Simulation summary

Mg2RhSb [#225] was studied in r2SCAN meta-GGA, where its cell volume V (Z = 4) equals 292.3 Å³.
Within r²SCAN+U, Ba2NiTeO6 [#225] is found to have a cell volume V (40 atoms) of 535.2 Å³ and a volume per atom of 13.38 Å³.
Within r2SCAN meta-GGA, Ti2MoAl5 [#139] is found to have a cell volume V of 246.5 Å³ and a number of formula units Z of 2.
TiWCN [R3m] was studied in PET-OMAD-S (machine-learned potential), where its cell volume V (hexagonal axes, Z = 3) equals 118.5 Å³.
Within r2SCAN meta-GGA, Ti2Co2Pd [#127] is found to have a cell volume V of 135.5 Å³ and a number of atoms in the cell of 10.
LaIn3 [#221] was studied in DFT (PBE), where its cell volume V (Z = 1) equals 110.4 Å³.
CaLu2S4 [C2/m] was studied in r2SCAN meta-GGA, where its cell volume V equals 343.6 Å³ and its number of formula units Z equals 2.
Within DFT (PBEsol), TiZnMg2 [#123] is found to have a cell volume V of 70.19 Å³ and a number of atoms in the cell of 4.
Within PET-OMat-S (machine-learned potential), TaRh2Ru [#123] is found to have a cell volume V (Z = 1) of 58.98 Å³.
Within PET-OMat-S (machine-learned potential), PdZnIn4 [P4/mmm] is found to have a cell volume V of 141.3 Å³, a number of formula units Z of 1 and a volume per atom of 23.55 Å³.
LaNbO4 [#4] was studied in r2SCAN meta-GGA, where its cell volume V equals 329.5 Å³, its number of atoms in the cell equals 24 and its volume per atom equals 13.73 Å³.
Na2Mn2O3F2 [C2/m] was studied in PBE+U, where its cell volume V (36 atoms) equals 582.1 Å³ and its volume per atom equals 16.17 Å³.
Within r2SCAN meta-GGA, Ag3BiSe4 [#215] is found to have a cell volume V of 226.3 Å³, a number of formula units Z of 1 and a volume per atom of 28.28 Å³.
Within r²SCAN+rVV10, Pb6MoO6(BO3)2 [#63] is found to have a cell volume V (Z = 4) of 1351 Å³.
GaAlSb2 [#156] was studied in DFT-LDA, where its cell volume V equals 112.3 Å³, its number of atoms in the cell equals 4 and its volume per atom equals 28.08 Å³.
Within r2SCAN meta-GGA, Lu3SeS2 [#164] is found to have a cell volume V (Z = 1) of 121.1 Å³.